Computed values

Compound & Space group & Method & Result \\
\hline
Ca2Si2As2PBr3 & Cm & PBEsol & unit cell volume 522.4 Å³; number of formula units Z 2; volume per atom 26.12 Å³ \\
TbRhPb & P-62m & r2SCAN & unit cell volume (9 atoms) 196.5 Å³ \\
AlScBN$_{3}$ & P3m1 & PBEsol & unit cell volume 60.68 Å³; number of formula units Z 1 \\
Co2ZrGe4O12 & P4/nbm & r2SCAN+U & unit cell volume (Z = 2) 439.7 Å³; volume per atom 11.57 Å³ \\